DFT results

At the DFT-r2SCAN level, monoclinic AlRb6Sb3 (P21/m) (temperature: 300, carriers: electrons, doping: 19) shows a best-to-worst-axis S²σ ratio at 300 K from AMSET, at the electron concentration that maximizes the best-axis S²σ of 2.6, a peak n-type ZT at 300 K with an assumed lattice thermal conductivity of 0.13, a deformation potential constant E1 for electrons of 1.5 eV and an electronic relative permittivity εel provided to AMSET of 6.1.